Computed values

When IrAl3 [Pm-3n] is calculated with PBEsol with the coupling to phonons, the Sommerfeld coefficient γ is 2.21 mJ/(mol K²).

When HfSn2 [No. 180] is calculated with PBEsol with the coupling to phonons, the Sommerfeld coefficient γ is 3.82 mJ/(mol K²).

When CaPdBN [No. 129] is calculated with PBEsol with the coupling to phonons, the Sommerfeld coefficient γ is 1.56 mJ/(mol K²).

When ScZnAl [Imma] is calculated with PBEsol with the coupling to phonons, the Sommerfeld coefficient γ is 8.35 mJ/(mol K²).